- Fe$_{19}$GaN$_{5}$ (P4/m, #83): r²SCAN V/N 11 Å3/atom